- AlMoPt$_2$ [No. 25]: DFT-PBEsol unit cell volume 58.96 Å³, number of atoms in the cell 4